At the r2SCAN+D3(BJ)-ATM level, the zirconium titanium selenide ZrTi₂Se₆ (C2/m) shows a cell volume of 432.8 Å³ and a number of formula units Z of 2.

At the r2SCAN+rVV10 level, AgGa₃As₂Te₂ (P-4m2) shows a conventional cell volume (Z = 1) of 209.1 Å³.